DFT results

According to PBEsol, Ni5SnAs2 in No. 71 has a near-Fermi-level density of states (DOS, window half-width ≈ 0.2 eV) of 0.680 states/eV per atom, a polycrystalline shear modulus in the Voigt-Reuss-Hill approximation of 57.43 GPa, a polycrystalline Young's modulus (Hill) of 154.8 GPa, an isotropic Poisson ratio (VRH) of 0.347, a longitudinal sound velocity v_l (polycrystalline) of 5.279 km s⁻¹ and a transverse sound velocity v_t of the polycrystalline aggregate of 2.552 km s⁻¹.

According to PBEsol, Ag2Au6InSb in No. 5 has a near-Fermi-level density of states (DOS, window half-width ≈ 0.2 eV) of 0.266 states/eV per atom.

At the LDA level, Zn3Ag in No. 65 shows a near-Fermi-level density of states (DOS, window half-width ≈ 0.2 eV) of 0.240 states/eV per atom and a Fermi velocity averaged over the Fermi surface of 10.97 10⁵ m/s.

At the r²SCAN level, BaLa2Pt in No. 160 shows a near-Fermi-level density of states (DOS, window half-width ≈ 0.2 eV) of 1.301 states/eV per atom and a Fermi velocity averaged over the Fermi surface of 1.736 10⁵ m/s.